DFT (PBEsol) run on rhombohedral InAlO3 (R32), -1.5% uniaxial strain along [1-100] finished: strain energy per atom = 2.039 meV/atom, uniaxial stress (tension positive) = -3.944 GPa